We ran r²SCAN+rVV10 on C18H26N4O12Zn in P-1, no. 2 and found that its bulk/shear modulus ratio is 2.77, its compressional wave velocity is 4.55 km/s, its shear wave velocity is 2.25 km/s, its mean sound velocity v_m is 2.52 km/s, its Debye temperature θ_D is 370 K and its κ_min is 1.2 W/mK.

When the H-terminated diamond(111)–Ga interface is calculated with r²SCAN with HSE06 band edges (remark: this method failed its lab check), the electron barrier height is 4.82 eV and the hole barrier height is 0.47 eV.

We ran r²SCAN on Ba1 O10 Si3 Y2 in P21/m, no. 11 and found that its bulk/shear modulus ratio is 2.40, its compressional wave velocity is 6.02 km/s, its shear wave velocity is 3.12 km/s, its mean sound velocity v_m is 3.49 km/s, its Debye temperature θ_D is 435 K and its κ_min is 1.2 W/mK.

When F1 Te1 Tl2 in C2/m, no. 12 is calculated with r²SCAN+rVV10, the in-plane m_e* is 0.56 m_e, the m_e* (DOS) is 1.1 m_e, the 300 K effective density of conduction-band states N_C is 3e+19 per cm³, the CB1–CB2 separation is 0.71 eV, the hole effective mass is 0.64 m_e and the in-plane hole effective mass is 0.61 m_e.

We ran r²SCAN shifted to the HSE06 gap on Y2CSe in R-3m and found that its calculated excess of the optical onset over the energy gap is 0.48 eV, its optical absorption edge at 10 μm⁻¹ (direct transitions only) is 1.19 eV, its direct absorption coefficient at 589 nm is 23 per μm and its maximum theoretical PV efficiency for a 0.5-micrometer-thick absorber (direct absorption only) is 6.1 %.

When the silver nickel scandium fluoride AgNiScF6 in P-31c, no. 163 is calculated with r²SCAN+U, the V/N is 14.2 A^3/atom.

We ran r²SCAN on Ca2GeN2 in P42/mbc and found that its absorption cross section per particle volume (C_abs/V) for a small sphere immersed in water, 400 to 700 nm is 4.8 μm²/μm³ and its absorption cross section per particle volume (C_abs/V) for a small sphere immersed in water, 700 to 1350 nm is 9.6 μm²/μm³.

We ran GGA-PBEsol on Lu4SiAsSe2 in I-4m2 and found that its shear modulus μ is 58 GPa and its modulus of elasticity is 140 GPa.

When C1 O3 Sr1 in C2/m, no. 12 (keeping the BaCO3 lattice) is calculated with HSE, the calculated E_g (direct) is 5.482 eV.

We ran r²SCAN+U on the strontium manganese zirconium oxide Sr3Mn2ZrO9 in P-3m1, no. 164 and found that its minimum manganese–oxygen bond distance d_min is 1.87 Å, its minimum zirconium–oxygen bond distance d_min is 2.06 Å and its minimum strontium–oxygen bond distance d_min is 2.67 Å.

When Ag2 O7 S2 in P-1, no. 2 is calculated with r²SCAN, the energy above the convex hull is 0.0 meV per atom, the cohesive energy per atom is 3.95 eV atom⁻¹ and the ρ is 4.43 g/cm^3.

When the La-Pt-Zn compound La3Pt4Zn4 in Immm, no. 71 is calculated with r²SCAN, the ΔE_f is -0.97 eV atom⁻¹.

We ran r²SCAN on the manganese cobalt silicide Mn2Co3Si in Cmmm, no. 65 and found that its shear modulus μ is 123 GPa and its modulus of elasticity is 310 GPa.

When a neutral S antisite on the Hg site (next to 2 Cl) in Cl4 Hg2 K2 O3 S1 in P21/m, no. 11 (24-site supercell) is calculated with GGA-PBEsol (remark: doubtful: the moment doesn't fit the electron count, so bands are partly filled on this k-mesh), the total spin magnetic moment of the cell is 1.5 μB and the maximum local spin moment is 0.646 μB.

We ran r²SCAN+rVV10 on amorphous B63H18N12C7 at 1.759 g/cm³ (remark: a learned potential made the glass) and found that its modulus of elasticity is 160.149 GPa, its average CN is 4.739, its mean bond length ⟨d⟩ is 1.701 Å, its formation energy E_f is -0.143 eV atom⁻¹ and its pressure P is -1.344 GPa.

We ran r²SCAN on MgRhGe4 in I4/mcm and found that its real part ε_1 of the complex permittivity for 633 nm light is 3.6 and its absorptive part ε_2 of the complex permittivity for 633 nm light is 23.

We ran HSE on Mg2V2O7 in P-1 (+3% biaxial strain in the (001) plane, other dimensions held) and found that its average nearest-neighbor distance ⟨d_NN⟩ is 1.752 Å, its shortest O–neighbor distance in the first coordination shell is 1.621 Å and its maximum first-shell bond length around oxygen is 1.783 Å.

When Nb on Ti's site in BaTiO3 in Amm2 is calculated with HSE (remark: further charges may be stable; By its imaginary polar vibration the perfect crystal would distort at 0 K, and these numbers are for the undistorted form), the PL band width W(300 K) for hole capture by the 0 state is 0.64 eV.

We ran GGA-PBEsol on Ag2 Mg1 Si1 Te4 in I-42m, no. 121 (uniaxial ε_[110] = -1.5%, ε_⊥ = 0) and found that its m_h* (harmonic average over directions) is 0.206 m_e, its strain energy per atom is 1.523 meV per atom and its uniaxial stress σ (positive in tension) is -1.062 GPa.

When SrZnTeO5 in C2/c is calculated with GW (G₀W₀@r²SCAN), the calculated minimum vertical gap between the valence and conduction bands is 4.36 eV, the quasi-particle pole strength at the valence band top is 0.77, the quasi-particle pole strength at the conduction band bottom is 0.83, the calculated band gap with SOC is 4.37 eV and the calculated lowest direct bandgap including spin-orbit interaction is 4.37 eV.

We ran r²SCAN on NpGa4 in Imma and found that its ΔE_f is -0.38 eV atom⁻¹.

When C-site P in magnesium carbide Mg2C3 in C2/m, no. 12 (Wyckoff position 4i (0.2, 0, 0.24), at the chemical potential limit that most favours the defect) is calculated with r²SCAN with HSE06 band edges (remark: further charges may be stable), the E_form (E_F at midgap) is 2.86 eV.

We ran r²SCAN+U on Fe2 O7 P2 in C2/m, no. 12 and found that its paramagnetic Curie temperature θ_p is -2.8 K.

When the calcium molybdenum oxide Ca3MoO6 in R-3, no. 148 is calculated with r²SCAN, the bulk/shear modulus ratio is 2.28, the compressional wave velocity is 7.04 km/s, the shear wave velocity is 3.70 km/s, the mean sound velocity v_m is 4.14 km/s, the Debye temperature θ_D is 514 K and the κ_min is 1.4 W/mK.

We ran rSCAN on B-site O in platinum boride Pt3B in P6322, no. 182 (sublattice concentration 1/6) and found that its density of electronic states g(E) within roughly 0.4 eV on either side of the Fermi level is 0.545 states/eV per atom.

We ran mTASK on Cu substituting for Mn in Li2MnSiO4 in Pmn21 (1 in 4) and found that its total spin magnetic moment of the cell is 16 μB and its maximum local spin moment is 4.618 μB.

We ran LDA on Se1 Te2 Zn3 in I-4m2, no. 119 and found that its calculated E_g is 0.91 eV.

When P-site Ge in silver cadmium phosphide Ag2Cd3P10 in R3m, no. 160 (site at 0 0 0.53, multiplicity 3, Wyckoff letter a) is calculated with HSE (remark: further charges may be stable), the acceptor ionization energy (0/−1) is 0.49 eV and the E_c − ε(0/−1) is 1.03 eV.

We ran r²SCAN on Hf-site Zr in a-Hf16.67Si16.67O66.67 (at.%) (mean across sites) (remark: the same calculation in HSE06 failed its lab check; a learned potential made the glass) and found that its ε(+1/0) − E_v is 0.00 eV and its acceptor ionization energy (0/−1) is 4.53 eV.

We ran HSE on Ge1 P2 in Pa-3, no. 205 (under 4 GPa) (remark: without LO-TO splitting) and found that its highest optical phonon frequency at Γ is 510 cm⁻¹.

We ran rVV10 on C22H10Cl4N2 in P-1 (at 1 GPa) (remark: doubtful) and found that its m_h* (harmonic average over directions) is 1.959 m_e.

When the lithium gallium germanide Li3GaGe2 in Cmcm, no. 63 is calculated with rev-vdW-DF2, the ΔE_f is -0.28 eV atom⁻¹.